Simulation summary

We ran r²SCAN on Al5 Ir6 Zn1 (#65) (remark: metallic, and in good metals electrons carry most of the heat) and found that its ratio of bulk modulus to shear modulus is 1.80, its longitudinal speed of sound is 5.57 km s⁻¹, its v_t is 3.15 km s⁻¹, its average sound velocity is 3.50 km s⁻¹, its Debye temperature (Θ_D) is 439 K and its κ_min is 1.2 W/mK.
When Mo1 Ru1 Ta1 Ti1 (#99) is calculated with r²SCAN, the ⟨ε_2^inter⟩ (800–2500 nm) is 29.
When Al3 Ni2 Y1 (#191) is calculated with r²SCAN, the interband ε_2 at 0.5 eV is 86, the interband ε_2 at 0.75 eV is 57, the interband ε_2 at 1 eV is 34, the interband ε_2 at 1.25 eV is 21, the interband ε_2 at 1.5 eV is 14 and the interband ε_2 at 2 eV is 14.
We ran r²SCAN on Ga1 Ge1 Ti1 (#63) and found that its first-neighbor distance r(Ga–Ga) is 2.60 Å and its shortest Ti–Ge distance is 2.63 Å.
When Nb1 O3 Sr1 (#63) is calculated with r²SCAN, the C44 is 52.6 GPa, the C55 is 69.7 GPa and the C66 is 60.1 GPa.
We ran r²SCAN on F11 Ir2 Tl1 (#72) and found that its absolute difference between majority- and minority-spin VBM energies is 0.60 eV and its spin splitting between the conduction band edges is 2.12 eV.
When Cd on AlGaAs2(001) is calculated with r²SCAN, the interfacial energy is 0.56 J/m2.
We ran r2SCAN+SOC on La3 S1 Te2 (#164) and found that its cell volume per atom is 31.2 A^3/atom.
When Mg2 Pd3 Zn1 (#123) is calculated with r²SCAN, the bulk resistivity × MFP, c direction is 9.830 10⁻¹⁶ Ω m².
We ran r2SCAN+rVV10 on C₁₆H₁₁BrO (#7) and found that its electron occupation of the 2p subshell per carbon atom is 2.8, its band center ε_2p − E_VBM of occupied C states is -4.86 eV, its electron occupation of the 1s subshell per hydrogen atom is 0.7, its band center ε_1s − E_VBM of occupied H states is -5.78 eV, its electron occupation of the 2p subshell per oxygen atom is 4.6 and its band center ε_2p − E_VBM of occupied O states is -3.25 eV.
We ran r²SCAN on Ac1 Au2 In2 (#139) and found that its calculated E_gap is 0.00 eV.
When Ba3 Bi7 Pd2 (#65) is calculated with r2SCAN+rVV10, the K_0 is 50 GPa.